Simulation summary

Crystal  Symmetry  Functional  Result
In3GaAs3Sb  Pm  PBEsol  unit cell volume 226.5 Å³; number of formula units Z 1
Pd5Cl14  C2/m  r2SCAN+rVV10  unit cell volume 871.0 Å³; number of atoms in the cell 38; volume per atom 22.92 Å³
Mo5Al2C2N  R-3m  PET-OMat-S (machine-learned potential)  conventional cell volume (hexagonal axes) 378.2 Å³; number of atoms in the cell 30
Pt3Ga2GeSi3  Pmmn  r2SCAN  volume of the conventional unit cell 300.1 Å³; number of atoms in the cell 18